Computed values

Be2RhFe [Fm-3m]; r2SCAN (remark: the magnetic order is undecided); total spin moment: 2.4 μB per formula unit
Ir2ThO6 [P-31m]; r2SCAN (remark: the magnetic order is undecided); net magnetic moment: 2.00 μB per formula unit
orthorhombic CoMnGe; HSE06; net magnetic moment per formula unit: 4.29 μB
dialuminum triselenide [Cc]; HSE06+D3; total spin moment: 0.00 μB/formula unit
AlZrRu2 [Fm-3m]; r2SCAN; total spin moment: 0.00 μB per formula unit
Ba2Ta2O7 [Cmcm]; HSE06; net magnetic moment: 0.00 μB/formula unit
Mg4Se3S [R3m]; r2SCAN; magnetic moment: 0.00 μB/formula unit
Ca2AsBr [R-3m]; r2SCAN+rVV10; net moment per formula unit: 0.00 μB
La2NTe [P4/nmm]; r2SCAN; magnetic moment per formula unit: 0.00 μB
AcNaOTe [P4/nmm]; r2SCAN+rVV10; net moment: 0.00 μB per formula unit
MgIr3 [P63/mmc]; PBE; net moment per formula unit: 0.00 μB
CuPr3Si3 [Imm2]; PBEsol (remark: 4f moments left out); net moment: 0.00 μB per formula unit
NaNiF3 [Pnma]; r2SCAN+U; net magnetic moment: 0.00 μB per formula unit
Mo3CoS8 [P3m1]; r2SCAN (remark: the magnetic order is undecided); net magnetic moment per formula unit: 0.00 μB
kagome Sn2Fe3; PBE; magnetic moment per formula unit: 6.14 μB
MnBeCl4 [I-4]; r2SCAN+U+rVV10; net moment: 0.00 μB per formula unit
CrAlY2O6 [P21/c]; r2SCAN+U; net magnetic moment: 0.00 μB per formula unit
magnesium fluorotitanate [R-3]; r2SCAN; magnetic moment per formula unit: 0.00 μB
Ni3Pt2Co3 [R-3m]; AM05; total spin moment: 8.03 μB/formula unit
ErSrNaF6 [P3]; r2SCAN (remark: 4f moments left out); total magnetic moment: 0.00 μB/formula unit
elpasolite CrKRb2F6; r2SCAN+U; magnetic moment: 3.0 μB per formula unit
Sn2GaCuO6 [Pmm2]; PBE+U; net magnetic moment: 0.17 μB/formula unit
CsCl-type RhMn; r2SCAN (remark: the magnetic order is undecided); total spin moment: 0.00 μB per formula unit
Bi2CrFeO6 [R3]; vdW-DF-cx (remark: not the ground state); total spin moment: 7.46 μB per formula unit